{"compound": "TlZnAsS3", "space_group": "Cmce, orthorhombic", "system": "(001) surface", "method": "HSE06, with the vacuum from r2SCAN+rVV10", "surface ionisation energy by HSE06 [eV]": 5.13, "surface electron affinity by HSE06 at the most stable face [eV]": 2.55}